First-principles data

PbCr7O12 (R-3, #148) | PBE+U | unit cell volume (hexagonal axes, 60 atoms) 631.8 Å³
Au3Ag (P-3m1, #164) | PBE+D3(BJ) | conventional cell volume 68.54 Å³ | number of atoms in the cell 4
CrB-type YGe | HSE06 | cell volume (8 atoms) 181.1 Å³ | volume per atom 22.64 Å³
La6Sb3SeS2 (C2/m, #12) | r2SCAN | cell volume V 748.7 Å³ | number of atoms in the cell 24
Zn2ScSbO6 (R3, #146) | MACE-MPA-0 (machine-learned potential) | volume of the unit cell (hexagonal axes) 344.9 Å³ | number of atoms in the cell 30
antifluorite Mg2Ge | r2SCAN | unit cell volume (12 atoms) 258.1 Å³ | volume per atom 21.51 Å³
Al2Co (P4/mmm, #123) | SevenNet-l3i5 (machine-learned potential) | volume of the conventional unit cell (Z = 1) 44.63 Å³ | volume per atom 14.88 Å³
ReMnSr2O6 (I4/mmm, #139) | r2SCAN | unit cell volume 244.0 Å³ | number of atoms in the cell 20
W2HfO8 (P-3m1, #164) | HSE06 | unit-cell volume (11 atoms) 192.7 Å³
RhV3Si2Ge (Pnma, #62) | PBE | cell volume V (28 atoms) 393.1 Å³ | volume per atom 14.04 Å³
CsKCdPbO4 (P2/m) | MACE-MPA-0 (machine-learned potential) | unit cell volume (Z = 1) 141.8 Å³
HgNaAs (Fddd, #70) | r2SCAN+rVV10 | unit cell volume (48 atoms) 1327 Å³
zinc-blende AlAs (F-43m) | r2SCAN | volume of the unit cell 182.9 Å³ | number of formula units Z 4
TiTaIrNi5 (Pmm2) | r2SCAN | volume of the unit cell 98.10 Å³ | number of formula units Z 1
Y2CoSn6 (Cmmm) | r2SCAN | volume of the unit cell 434.5 Å³ | number of formula units Z 2 | volume per atom 24.14 Å³
CoFeMn8Ti10 (I4/mmm, #139) | r2SCAN (remark: doubtful: the cells may be in different spin or electronic states, so their differences needn't come from the stated change) | unit-cell volume 517.0 Å³ | number of formula units Z 2 | volume per atom 12.92 Å³